First-principles data

| Compound | Symmetry | Method | States at Fermi level with spin-orbit coupling [per eV per atom] |
|---|---|---|---|
| Sn3Sr | R-3m | r2SCAN meta-GGA | 0.41 |